First-principles data

| compound | space group | case | method | distance from Ti to its farthest first-shell neighbor [Å] | mean strain normal to the load axis [%] |
|---|---|---|---|---|---|
| C54 TiSi2 | Fddd | +1.5% uniaxial strain along [010] | DFT-PBEsol | 2.792 | -0.087 |
| Ba₂TiSnO₆ | Pmm2, orthorhombic | uniaxial strain ∥ [001]: +0.8% | DFT-r2SCAN | 2.037 | -0.177 |